{"formula": "Mg(0001) on Sc2O3(110) (bixbyite structure)", "xc": "r²SCAN+rVV10", "interlayer distance at the interface [Å]": 2.00}
{"formula": "YIn2Ga2N5", "sg": "Immm, no. 71", "xc": "r²SCAN", "V/N [Å³/atom]": 11.8}